MnFe₆P₄ (No. 187)
functional: DFT (r2SCAN)
absorption cross section per unit volume of a small sphere in water from 400 to 700 nm: 15 μm²/μm³
absorption cross section per unit volume of a small sphere in water from 700 to 1350 nm: 4.6 μm²/μm³

NaTl₃Mo₂O₈ (No. 164)
functional: DFT (r2SCAN)
ab-plane effective electron mass: 2.1 m_0
me*[001]: 2.4 m_0

CdPb2Zn2Se5 (R3m), on the lattice of CdHg2Zn2Se5
functional: DFT-PBEsol
min. optical phonon freq. at Γ (imag. as negative): -39.05 cm⁻¹

LiFe(SO₄)₂ (No. 4)
functional: hybrid DFT (HSE06)
calculated minimum direct band gap: 3.52 eV

Cs₂P₂SO₅ (No. 44)
functional: DFT-PBEsol
min. optical phonon freq. at Γ (imag. as negative): -49.78 cm⁻¹
mean electronic dielectric constant ε∞: 2.447
mean long-wavelength refractive index: 1.564

Ba₃SrAg₈Si₄S₁₆ (0 0 1) (No. 22)
functional: r2SCAN+rVV10
surface energy σ: 0.5 J m-2

MoNiPt2 (Pmmm)
functional: DFT (r2SCAN)
interband part of Im ε(ω) at a photon energy of 0.5 eV: 47
interband part of Im ε(ω) at a photon energy of 0.75 eV: 54
interband part of Im ε(ω) at a photon energy of 1 eV: 46
interband part of Im ε(ω) at a photon energy of 1.25 eV: 48
interband part of Im ε(ω) at a photon energy of 1.5 eV: 46
interband part of Im ε(ω) at a photon energy of 2 eV: 43

MoTeSe (No. 187)
functional: hybrid DFT (HSE06)
calculated E_gap: 0.8 eV

Ca₂PO₃N (No. 62), O 1s XPS peak, reference: IrO2, in space group 136
functional: DFT (r2SCAN)
binding energy EB (E_VBM = 0): 530.04 eV
shift in binding energy: 0.04 eV
initial-state BE shift: -2.37 eV
screening contribution to the core-level shift: 2.41 eV

CrGeO₄ (No. 109), double counting: following, kelvin: 300
functional: PBEsol+DMFT at 300 K
magnetic-ion contribution to the states at the poorer edge of the DMFT gap (0 if there is no gap or a wide band sets it): 0.00 %

RuIr2AgCu4 (R-3m)
functional: DFT (r2SCAN)
V/N: 13 Å³ per atom

K3NaSn4O6 (R3)
functional: r2SCAN+rVV10
compression modulus: 28 GPa

NiPt₂ (No. 141)
functional: DFT (r2SCAN)
shortest Pt–Pt distance: 2.64 angstrom
Ni–Pt nearest-neighbor distance: 2.65 angstrom

ZrMnAu₆ (No. 12)
functional: DFT (r2SCAN)
magnitude of e²qQ/h at the Mn site: 3.39 MHz
highest nuclear quadrupole resonance frequency of manganese: 0.917 MHz

NiAsTe₄ (No. 10)
functional: r2SCAN+rVV10
remark: metallic, and in good metals electrons carry most of the heat
ratio of bulk to shear moduli (K/G): 2.92
speed of longitudinal sound waves: 2.83 km s⁻¹
transverse speed of sound: 1.37 km s⁻¹
vm: 1.54 km s⁻¹
Debye temperature θD: 155 K
κ_min: 0.35 W/mK

Mn₂CoAl (No. 216), +4.5% [110]/[001] shear strain
functional: hybrid DFT (HSE06)
remark: doubtful: the run may have ended in a false, metastable or unconverged electronic or spin state
maximum atom-resolved spin moment: 3.807 μB

Ti4NbCo3 (Pmmm)
functional: DFT (r2SCAN)
compression modulus: 142 GPa

LuCrOS₂ (No. 12)
functional: hybrid DFT (HSE06)
calculated minimum direct band gap: 1.99 eV

VMnRh₄Ga₂ (No. 123)
functional: r2SCAN+SOC
spin magnetisation: 0.64 T

CdPtSn₂O₆ (No. 65), under 3 GPa pressure
functional: HISS
remark: doubtful
calculated smallest direct gap: 2.687 eV

CeHf₃O₈ (No. 2), Y_Ce defect
functional: r2SCAN with HSE06 band edges
300 K emission peak width (FWHM) for capture of a CBM electron by the 0 charge state: 0.58 eV

lanthanum silver oxysulfide (No. 129), temperature: 900, bands: hse06, carriers: holes, doping: 19
functional: r2SCAN's bands fitted to HSE06's (without spin-orbit coupling)
HSE06 band gap of the band structure used: 2.38 eV

BaAgZnF₆ (No. 5)
functional: DFT (r2SCAN)
elastic stiffness C44: 26.0 GPa
elastic stiffness C55: 26.7 GPa
elastic stiffness C66: 3.6 GPa
elastic stiffness C15: 8.1 GPa
elastic stiffness C25: -10.9 GPa
elastic stiffness C35: 1.1 GPa

Ca2Pd12As7 (P-3)
functional: DFT (r2SCAN)
average Bader volume of Ca: 13.6 Å3
average Bader volume of Pd: 17.3 Å3
average Bader volume of As: 17.5 Å3

Os in contact with ZnS(001)
functional: DFT (r2SCAN)
γ_int: 2.45 J m-2

BaCoCuP₂ (No. 119)
functional: SevenNet-l3i5 (machine-learned potential)
min. optical phonon freq. at Γ (imag. as negative): 85.39 cm⁻¹

Pb₂Ge₃SeTe₄ (No. 44)
functional: DFT (LDA)
electron effective mass: 0.17 m_0

BaSr₃Np₂N₆ (No. 12)
functional: r2SCAN shifted to the HSE06 gap
index of refraction at 589 nm for light polarized 9° from the c-axis: 2.71
b-axis refractive index at 589 nm: 2.77
refractive index at 589 nm nearly parallel to a*: 3.13

silver(II) fluoride (No. 64)
functional: r2SCAN+rVV10
average Bader volume of Ag: 15.2 Å3
average Bader volume of F: 12.8 Å3

Pnma Sr3SiO(100) on Pnma SrV2O6(001)
functional: r2SCAN+rVV10
W_sep: 1.06 J m-2
shortest distance across the interface: 2.39 angstrom

Mn₁₂Ge₄N₃ (No. 83)
functional: DFT (r2SCAN)
N 2p electron count per atom (filled states): 4.4
normalized first moment of the occupied N 2p projected density of states about EF: -5.95 eV

Na₂AuSb (No. 63), Cr_Na defect
functional: r2SCAN+rVV10 with HSE06 band edges
300 K emission peak width (FWHM) for capture of a CBM electron by the +1 charge state: 0.20 eV